Computed values

With r2SCAN meta-GGA, we obtain for a (010)-oriented Ga₈GeO₁₄ surface (Pmc2₁) a γ_surf of 1.6 J m⁻².
With r2SCAN+rVV10, we obtain for a (0001)-oriented Bi₄As₂Se₃ surface (P-3m1) a γ_surf of 0.2 J m⁻².
With r2SCAN meta-GGA, we obtain for a (010)-oriented InCo₂Y₂ surface (Cmmm) (terminated by half a layer of In, with Y beneath) a γ_surf of 1.1 J m⁻².
With DFT-LDA, we obtain for a (100)-oriented Ag₂SrGeSi surface (I4mm) (4.4 Å thick film) (remark: doubtful: it includes the strain energy of another functional's geometry) a γ_surf of 1.1 J m⁻².
With r2SCAN meta-GGA, we obtain for a (100)-oriented Bi₃Sr surface (Pm-3m) a γ_surf of 0.4 J m⁻².
With r2SCAN meta-GGA, we obtain for a (010)-oriented wolframite-type indium vanadate surface (terminated by 2 O, with In beneath) a γ_surf of 0.7 J m⁻².
With r2SCAN meta-GGA, we obtain for the (112) surface of Fe5SiB2 (I4/mcm) a γ_surf of 2.4 J m⁻².
With r2SCAN meta-GGA, we obtain for a (101)-oriented TiGeO₄ surface (I-4m2) a γ_surf of 0.9 J m⁻².